Simulation summary

* La4PdCoO8 [C2/m]: DFT-PBE volume of the conventional unit cell (28 atoms) 423.3 Å³
* Li2AuSi (lithium gold silicide) [F-43m]: DFT (r2SCAN) conventional cell volume (16 atoms) 220.5 Å³
* GaTaSe4 (gallium tantalum selenide) [P2/c]: vdW-DF3-opt1 volume of the unit cell (12 atoms) 288.1 Å³, volume per atom 24.00 Å³
* YScMn2Si2C [Cm]: DFT (r2SCAN) volume of the conventional unit cell (14 atoms) 216.7 Å³, volume per atom 15.48 Å³
* CaPbHf2O6 (calcium lead hafnium oxide) [Imm2]: hybrid DFT (HSE06) unit cell volume (20 atoms) 268.1 Å³
* CaZnP [C2/m]: PET-MAD-S 1.6+D3(BJ) (machine-learned potential) volume of the unit cell (12 atoms) 247.8 Å³
* Cs3Sb (cesium antimonide) [P63/mmc]: PET-MAD-S 1.6 (machine-learned potential) cell volume (Z = 2) 447.7 Å³
* RhTeS2 [R-3m]: DFT (r2SCAN) cell volume (hexagonal axes) 254.2 Å³, number of formula units Z 3